DFT results

V₅Ga₄ in P6₃/mcm; r²SCAN; Curie-Weiss temperature θCW -1780 K
C₂H₇GdO₈S in P1̄; r2SCAN+rVV10; Curie-Weiss temperature θCW 0.73 K
Mg₂MnF₆ in P4₂/mnm; r2SCAN+U; Curie-Weiss temperature θCW 0.74 K
Na₂Mn₃O₇ in P1̄; r2SCAN+U; Curie-Weiss temperature θCW 51 K